DFT results

FeTi(PO4)2 [P21/m] by r2SCAN+U => minimum P–O interatomic distance 1.49 Å, minimum Ti–O interatomic distance 1.89 Å, minimum Fe–O interatomic distance 1.96 Å
Ba2Pd5As3 [Ibam, no. 72] by r²SCAN => minimum Pd–As interatomic distance 2.49 Å, minimum Ba–Pd interatomic distance 3.29 Å
K3Na(SO3)2 [P-3m1] by r²SCAN => minimum S–O interatomic distance 1.53 Å, minimum Na–O interatomic distance 2.39 Å, minimum K–O interatomic distance 2.74 Å
orthorhombic perovskite LaTmO3 by r²SCAN => minimum Tm–O interatomic distance 2.20 Å, minimum La–O interatomic distance 2.37 Å